DFT results

1. tetragonal Mg2AsH in #123: DFT (PBE) cell volume V (Z = 1) 67.52 Å³
2. Mg3Se2S in Cm: PBEsol+D3(BJ) cell volume V 296.3 Å³, number of formula units Z 2